{"compound": "SiO2(001) [P41212] grown on Cu(100) [Fm-3m]", "method": "r2SCAN+rVV10", "remark": "an idealized interface; this method failed its lab check", "inverse areal capacitance of the interface with ions free to relax [m²/F]": -2.6, "relaxed-ion EOT penalty [Å]": -0.9}